First-principles data

| Compound | Symmetry | System | experiment | Theory | Remark | Enthalpy of formation [eV/atom] |
|---|---|---|---|---|---|---|
| Li3LaN2 | Ia-3 | - | - | r²SCAN | - | -0.81 |
| MgSO₄·H₂O | C2/c, no. 15 | - | formation enthalpy = -1610 kJ/mol for MgSO4(H2O)1 (monoclinic, 298 K) | r²SCAN | - | -1.80 |
| Mn1 Rh2 Y1 | Pmmm, no. 47 | - | - | PET-OMat-S (machine-learned potential) | - | -0.48 |
| Al1 La1 Pt1 | P-62m, no. 189 | - | - | r²SCAN | - | -1.11 |
| Mo1 S4 Tl4 | P-43m, no. 215 | - | - | AM05 | - | -0.29 |
| Co1 Y10 Zn3 | P6₃/mmc, no. 194 | - | - | r²SCAN | - | -0.18 |
| Ta5Nb5Mn2 | Pmm2 | Pmm2 order with 41% unlike pairs | - | GGA-PBEsol | - | -0.02 |
| Ca1 P1 Rh2 Si1 | I4mm, no. 107 | - | - | r²SCAN | - | -1.09 |
| Co1 H1 O5 P1 | P-1, no. 2 | - | - | r²SCAN+U | - | -1.55 |
| Cs1 Hg1 I5 Sr1 | C2/c, no. 15 | - | - | r²SCAN+rVV10 | - | -1.27 |
| B2 O16 Pt1 S4 | P-1, no. 2 | - | - | r²SCAN+rVV10 | - | -1.47 |
| Bi5 Cd2 In1 | Cm, no. 8 | - | - | r²SCAN+rVV10 | - | 0.10 |
| Cd1 F6 Mo1 Tl1 | P-31c, no. 163 | - | - | r²SCAN+U | - | -2.48 |
| Cd2 Ga1 Na1 O4 | I-42m, no. 121 | - | - | HSE | - | -1.47 |
| UH₈C₁₄O₆ | C2/m, no. 12 | - | - | r²SCAN+rVV10 | - | -0.64 |
| Bi3 Nb1 O9 Ti1 | P2₁, no. 4 | - | - | r²SCAN | - | -2.19 |
| HfZr4VN6 | P3m1 | - | - | DFT-LDA | not the ground state; doubtful: it includes the strain energy of another functional's geometry | -2.01 |
| CdSn2ZnO4 | Pm | - | - | DFT-LDA | - | -1.32 |
| La1 Mn1 N3 | C2/m, no. 12 | - | - | r²SCAN | - | -0.85 |
| rutile-type CrO₂ | - | - | formation enthalpy = -582 kJ/mol, or -2.01 eV/atom (298 K) | r²SCAN | - | -2.18 |
| B2 Fe1 Mn1 Sc1 | I-4m2, no. 119 | - | - | r²SCAN | - | -0.48 |
| antiperovskite Ba3SnO | Pm-3m | - | - | GGA-PBEsol | - | -1.51 |
| La1 Rh1 Ti1 | P4/nmm, no. 129 | - | - | r²SCAN | - | -0.58 |
| C₁₆H₁₄AuI₃N₂S₄ | P2₁/m, no. 11 | - | - | r²SCAN+rVV10 | - | -0.02 |